* TaAlGe (Cmcm): r2SCAN mass density 9.61 g/cc, cohesive energy 5.34 eV atom⁻¹, density of states at the Fermi level 0.248 per eV per atom
* Ca<sub>2</sub>Ge<sub>3</sub>O<sub>8</sub> (#12), temperature: 300: Boltzmann equation in the hybrid HSE06 orientationally averaged κ<sub>ph</sub> at T = 300 K from the BTE with HSE06 force constants 7.53 W/mK, lattice thermal conductivity along the least conductive direction at 300 K (BTE, HSE06) 6.19 W/mK, lattice thermal conductivity anisotropy ratio κ<sub>max</sub>/κ<sub>min</sub> at 300 K (BTE, HSE06) 1.59, average phonon linewidth-to-frequency ratio at 300 K from the Boltzmann transport equation with HSE06 2.51 %, relative coherence contribution to the lattice thermal conductivity at 300 K (BTE, HSE06) 6.48 %